Formula	Method	Remark	Result
Pnma LaCrO₃(110) covered by P6₃/mmc Zr(0001)	r²SCAN+rVV10	this method failed a lab check: work of separation	ideal work of separation (W_sep) 2.72 J m-2
P-3m1 CaCd2As2(0001) on R-3m Bi2Te3(0001)	r²SCAN+rVV10	-	ideal work of separation (W_sep) 0.46 J m-2; minimum distance across the interface d_min 3.01 Å
Be(0001)–Al₂O₃(100) (β-gallia type) interface	r²SCAN+rVV10	this method failed its lab check	separation work 0.33 J m-2; work of adhesion (capped at twice the metal surface energy) 0.33 J m-2; contact angle 147 deg
F-43m BN(110) covered by Pmc2₁ AlGaN₂(100) [wurtzite (11-20)]	r²SCAN+rVV10	-	ideal work of separation (W_sep) 1.27 J m-2; minimum distance across the interface d_min 1.45 Å; interfacial dipole shift -0.99 eV
Pm-3m BaSnO₃(100) covered by Fm-3m NiSi₂(110)	r²SCAN+rVV10	this method failed a lab check: work of separation	ideal work of separation (W_sep) 1.42 J m-2
F-43m GaSb(110) covered by P4/mmm BaNb₄O₆(001)	r²SCAN+rVV10	this method failed a lab check: work of separation	ideal work of separation (W_sep) 0.56 J m-2
P4₂/mnm MgF₂(110) covered by Ibam Ba₂ZnSb₂(110)	r²SCAN+rVV10	-	ideal work of separation (W_sep) 0.559 J m-2; minimum distance across the interface d_min 2.57 Å; interfacial dipole shift -0.888 eV
I-42d CuInS₂(110) covered by Pm-3m TlCl(110)	r²SCAN+rVV10	-	ideal work of separation (W_sep) 0.554 J m-2; minimum distance across the interface d_min 2.55 Å; interfacial dipole shift -1.02 eV